Li5AgH4At2 (space group C222)
functional: r2SCAN
density: 4.860 g/cm³
mean distance to the nearest neighbour: 2.255 Å
lattice constant a: 5.727 Å
lattice constant b: 11.78 Å
lattice constant c: 5.737 Å
mean distance from the Ag site to its 4 nearest neighbours: 2.047 Å

C<sub>16</sub>H<sub>12</sub>O<sub>5</sub>Zn (space group P2/c)
functional: r2SCAN+rVV10 shifted to the HSE06 gap
calculated onset above band gap: 0.09 eV
onset of direct absorption at 10 per μm: 2.78 eV
direct absorption at 589 nm: 0.00 per μm
efficiency of an ideal solar cell 0.5 μm thick by direct absorption: 7.3 %

Bi<sub>3</sub>SbSe<sub>6</sub> (space group P2<sub>1</sub>/m), hole transport
functional: r2SCAN with spin–orbit coupling
remark: The undoped crystal's own electrons and holes change the coefficient by 10 μV/K or more up to 10¹⁸ per cm³ at 600 K and up to 10¹⁹ at 900 K, and the second set's often at heavier doping and lower temperature too. Those values, of which some even have their sign reversed, hang on the gap, and on giving electrons and holes the same relaxation time. r2SCAN usually makes a gap too narrow. HSE06 gives these bands a gap of 0.86 eV
Seebeck coefficient at 600 K (doping 1e+18 per cm³): 459 μV/K
Seebeck coefficient at 600 K (doping 1e+19 per cm³): 474 μV/K
Seebeck coefficient at 600 K (doping 1e+20 per cm³): 281 μV/K
Seebeck coefficient at 600 K (doping 1e+21 per cm³): 109 μV/K

Ni<sub>5</sub>LaB<sub>2</sub> (space group Immm)
functional: r2SCAN
mean Bader charge (La): 1.42 e
mean Bader charge (Ni): -0.12 e
mean Bader charge (B): -0.42 e

Sc2InAlN4 (space group P3m1)
functional: LDA+SOC
formation energy: -1.38 eV/atom

m-hafnia, In<sub>Hf</sub>
functional: r2SCAN
transition level above valence band (0/-1): 0.09 eV

Mo<sub>3</sub>HfS<sub>5</sub>Te<sub>3</sub> (space group P3m1)
functional: rVV10
net magnetic moment: 0.03 μB/atom

WSb2O6 (space group P-1), (001) surface, ending in 4 O over 4 Sb, from the bulk band edges
functional: HSE06
surface ionization energy: 7.69 eV

ordered Cs<sub>0.5</sub>Li<sub>0.5</sub>Br (space group P4/nmm), hole transport
functional: r2SCAN with spin–orbit coupling
highest power factor over relaxation time (300 K): 22 ×10¹⁰ W/(m K² s)
highest power factor over relaxation time (600 K): 42 ×10¹⁰ W/(m K² s)
highest power factor over relaxation time (900 K): 50 ×10¹⁰ W/(m K² s)

AlAu<sub>3</sub>Pd<sub>12</sub> (space group P4/mmm)
functional: r2SCAN
magnetisation: 0.022 T
spin polarisation at Fermi level: -8 %

InSbS (space group C2/m)
functional: r2SCAN with spin–orbit coupling
remark: The undoped crystal's own electrons and holes change the coefficient by 10 μV/K or more up to 10¹⁸ per cm³ at 900 K, and the second set's often at heavier doping and lower temperature too. Those values hang on the gap, and on giving electrons and holes the same relaxation time. r2SCAN usually makes a gap too narrow. HSE06 gives these bands a gap of 1.34 eV
undoped Seebeck coefficient (best conducting, 600 K): -164 μV/K
undoped Seebeck coefficient (best conducting, 900 K): -204 μV/K
undoped Seebeck coefficient (second, 600 K): -537 μV/K
undoped Seebeck coefficient (second, 900 K): -243 μV/K
undoped Seebeck coefficient (third, 600 K): -829 μV/K
undoped Seebeck coefficient (third, 900 K): -563 μV/K

galena (PbS) (space group Fm-3m), La on Pb's site
functional: r2SCAN+rVV10 with HSE06 band edges
remark: further charges may be stable
transition level above valence band (+1/0): 0.80 eV
transition level below conduction band (+1/0): 0.00 eV

Zr<sub>3</sub>O<sub>3</sub>N<sub>2</sub> (space group Cmcm), Ni<sub>Zr</sub>, 4c site (0, 0.19, 0.25), most favorable growth conditions for this defect
functional: r2SCAN with HSE06 band edges
formation energy with Fermi level at valence band top (charge +2): 5.90 eV
formation energy with Fermi level at valence band top (charge +1): 5.72 eV
formation energy with Fermi level at valence band top (charge 0): 6.32 eV
formation energy with Fermi level at valence band top (charge -1): 7.20 eV
formation energy with Fermi level at valence band top (charge -2): 8.84 eV
formation energy with Fermi level at valence band top (charge -3): 12.68 eV

SrMgSi (space group Pnma), Al on Mg's site
functional: r2SCAN with HSE06 band edges
transition level above valence band (+1/0): 0.35 eV
transition level below conduction band (+1/0): 0.01 eV

cubic rubidium hexabromostannate
functional: revPBE+D3
volume: 34.5 Å³/atom

Cs2SnO2 (space group P-1)
functional: r2SCAN
hole mass (harmonic mean over directions): 1.428 m_e

Sb2OS2 (space group Cmc21), (110) surface, 11.1 Å film
functional: HSEsol
calculated band gap: 2.18 eV

YAlC (space group P4/nmm)
functional: r2SCAN
calculated band gap: 0.00 eV

tritin octafluoride (space group P2<sub>1</sub>/c), Va<sub>F</sub>, 4e site at (0.27, 0.69, 0.46), most favorable growth conditions for the defect
functional: r2SCAN+rVV10 with HSE06 band edges
remark: further charges may be stable
formation energy with Fermi level at valence band top (charge +1): -0.82 eV
formation energy with Fermi level at valence band top (charge 0): 1.24 eV
formation energy with Fermi level at valence band top (charge -1): 3.11 eV

Bi<sub>2</sub>Ni (space group C2/m), uniaxial [001] strain of +1.6%
functional: r2SCAN
longest distance from Bi to its first shell of neighbours: 2.985 Å
mean transverse strain: -0.410 %

Mo<sub>4</sub>MnCoNiB<sub>7</sub>N<sub>7</sub>Se<sub>2</sub>S<sub>6</sub>Cl<sub>6</sub> (space group P3)
functional: r2SCAN+rVV10
largest atomic moment: 4.49 μB
magnetisation: 0.00 T
lead of parallel spins over the best other order: -2 meV per magnetic atom

Co<sub>4</sub>Y<sub>3</sub>Ge<sub>4</sub> (space group Immm)
functional: r2SCAN
states at the Fermi level: 0.61 per eV per atom

CuV<sub>2</sub>C (space group R3m), at the lattice parameters of V<sub>2</sub>RhC
functional: r2SCAN+SOC
calculated band gap: 0.00 eV

AlNiTa (space group Amm2)
functional: r2SCAN
elastic constant (C11): 376 GPa
elastic constant (C12): 107 GPa
elastic constant (C13): 118 GPa
elastic constant (C22): 345 GPa
elastic constant (C23): 106 GPa
elastic constant (C33): 344 GPa

InHf<sub>2</sub>ScC (space group P4/mmm)
functional: r2SCAN
states at Fermi level with spin-orbit coupling: 0.44 per eV per atom

o-zirconium(IV) nitride, electrons in the conduction band
functional: HSE06 with spin–orbit coupling
Seebeck coefficient at 300 K (doping 1e+18 per cm³): -652 μV/K
Seebeck coefficient at 300 K (doping 1e+19 per cm³): -453 μV/K
Seebeck coefficient at 300 K (doping 1e+20 per cm³): -255 μV/K
Seebeck coefficient at 300 K (doping 1e+21 per cm³): -58 μV/K

Cs<sub>5</sub>H<sub>3</sub>F<sub>2</sub> (space group C2/m)
functional: PBE0-1/3
calculated smallest direct gap: 5.174 eV

Cu<sub>4</sub>CaSi<sub>3</sub> (space group P4/mmm)
functional: r2SCAN
states at the Fermi level: 0.33 per eV per atom

LuAP (space group I4/mcm)
functional: r2SCAN
electron density of states mass: 0.73 m_e
effective density of conduction states at 300 K: 1.6e+19 per cm³
distance to the next conduction band: 0.98 eV
hole mass: 3.1 m_e
hole density of states mass: 12 m_e
effective density of valence states at 300 K: 9.8e+20 per cm³

Cd<sub>3</sub>Sc (space group P6<sub>3</sub>/mmc)
functional: r2SCAN
superconducting temperature at other mu star (0.10): 0.00 K
superconducting temperature at other mu star (0.16): 0.00 K

PdV<sub>6</sub>As (space group Pm-3)
functional: r2SCAN
reflectance (450 nm): 61 %
reflectance (550 nm): 64 %
reflectance (633 nm): 68 %
reflectance (650 nm): 69 %

BiSnK<sub>2</sub> (1 0 0) (space group Pbcm), top layer Sn, then K
functional: r2SCAN+rVV10
outer atoms move out from slab middle (Sn): -0.03 Å